r²SCAN run on TiNbVIn (space group F-43m, #216) finished: G = 56 GPa, Young's modulus (Y) = 147 GPa
r2SCAN+rVV10 run on C6H9GdO9 (space group P21, #4) finished: mean Bader charge on gadolinium atoms = 2.30 e, mean Bader charge on hydrogen atoms = 0.27 e, mean Bader charge on carbon atoms = 1.10 e, mean Bader charge on oxygen atoms = -1.26 e
HSE06 run on Ca5Ge3O11 (space group C2/m, #12) finished: theoretical Eg = 5.2 eV
LDA run on HgP2 (space group Pna21) finished: hole effective mass (harmonic mean over directions) = 0.411 mₑ